Calculated properties

Cr(SH)S (Pnma); r²SCAN; ΔE_hull 0.0 meV per atom; E_coh 3.66 eV per atom; density ρ 3.21 g cm⁻³
LaPtInGa2 (P4/nmm); r²SCAN; interband imaginary permittivity ε″ at 3 eV 14; interband imaginary permittivity ε″ at 5 eV 7.6